Simulation summary

CuZn3 [No. 194] by r2SCAN meta-GGA => unit cell volume (Z = 2) 105.0 Å³
Hg2SeTe [I212121] by r2SCAN meta-GGA => volume of the conventional unit cell 1039 Å³, number of formula units Z 8
RuRh2Pt3 [P21/m] by r2SCAN meta-GGA => cell volume V 173.6 Å³, number of formula units Z 2
CaCuW2O8 [No. 2] by r2SCAN meta-GGA => unit-cell volume 151.0 Å³, number of formula units Z 1
tetragonal LaVO4 [I41/amd] by PET-MAD-S 1.6+D3(BJ) (machine-learned potential) => unit-cell volume 360.7 Å³, number of atoms in the cell 24, volume per atom 15.03 Å³
Fe2InO4 [R-3m] by PET-OMat-S (machine-learned potential) => unit cell volume (hexagonal axes) 261.7 Å³, number of formula units Z 3
V4Re5 [No. 139] by r2SCAN meta-GGA => volume of the conventional unit cell 251.2 Å³, number of atoms in the cell 18
MgCdS2 [No. 122] by DFT-LDA => cell volume 366.0 Å³, number of formula units Z 4, volume per atom 22.88 Å³
PuHg2 [No. 191] by HSE06 hybrid DFT => volume of the conventional unit cell (3 atoms) 73.98 Å³
Er4NiGe [P4/mcc] by DFT (PBE) => cell volume (12 atoms) 290.9 Å³
CdPb6Se2Te5 [No. 160] by MACE-MPA-0 (machine-learned potential) => volume of the conventional unit cell (hexagonal axes, 42 atoms) 1825 Å³
CsCl-type HfIr by r2SCAN meta-GGA => conventional cell volume (Z = 1) 34.74 Å³
VBO4 [No. 82] by r2SCAN meta-GGA => volume of the conventional unit cell (Z = 2) 167.9 Å³, volume per atom 13.99 Å³
Sr2MgReO6 [No. 225] by DFT (PBE) => cell volume V 503.9 Å³, number of formula units Z 4
YGe2TaO8 [No. 82] by PET-MAD-S 1.6 (machine-learned potential) => cell volume V 253.6 Å³, number of atoms in the cell 24
BaBiBS4 [No. 12] by PET-MAD-S 1.6 (machine-learned potential) => volume of the conventional unit cell 718.6 Å³, number of atoms in the cell 28
Sn3SiS8 [C2] by revPBE => cell volume V 740.1 Å³, number of formula units Z 2, volume per atom 30.84 Å³
KYNiCl6 [P312] by PET-OMat-S (machine-learned potential) => conventional cell volume (9 atoms) 263.9 Å³
RuCo3Ni [No. 44] by DFT (PBEsol) => unit cell volume (Z = 2) 109.5 Å³, volume per atom 10.95 Å³
Nd2RuC4 [No. 72] by r2SCAN meta-GGA => unit-cell volume 420.6 Å³, number of atoms in the cell 28
HfSe3 [P21/m] by rVV10 => unit cell volume (8 atoms) 195.3 Å³
ordered Sn0.2Ge0.8S0.2Se0.8 [No. 160] by PET-OMat-S (machine-learned potential) => unit cell volume (hexagonal axes) 728.9 Å³, number of atoms in the cell 30, volume per atom 24.30 Å³
HfTiIrCu [F-43m] by r2SCAN meta-GGA => volume of the conventional unit cell (Z = 4) 255.0 Å³
KCuBi2O6 [R32] by SevenNet-l3i5 (machine-learned potential) => cell volume (hexagonal axes, Z = 3) 431.2 Å³, volume per atom 14.37 Å³
Ni2(SeO3)F2 [Pnma] by r²SCAN+U => conventional cell volume (Z = 4) 372.8 Å³
aluminum antimonide [No. 63] by PBEsol+D3(BJ) (remark: doubtful: it relaxed to a cell whose proportions differ from the given one's by over 8%) => unit cell volume (Z = 4) 173.5 Å³, volume per atom 21.69 Å³
SiPb [No. 225] by DFT (PBEsol) => volume of the unit cell 193.8 Å³, number of atoms in the cell 8
Ag4HfTe3S [No. 8] by SevenNet-0+D3(BJ) (machine-learned potential) => cell volume (Z = 2) 474.3 Å³, volume per atom 26.35 Å³
SrMgCu2Hg2 [P-3m1] by DFT (PBEsol) => cell volume (6 atoms) 126.4 Å³
ordered Cd0.5Zn0.5Se [No. 160] by PET-OMAD-S+D3(BJ) (machine-learned potential) => volume of the conventional unit cell (hexagonal axes) 292.5 Å³, number of atoms in the cell 12
TaTiSi4 [No. 38] by DFT (PBE) => cell volume (12 atoms) 176.3 Å³, volume per atom 14.69 Å³
HgZnS2 [No. 156] by DFT (PBEsol) => unit-cell volume 88.80 Å³, number of formula units Z 1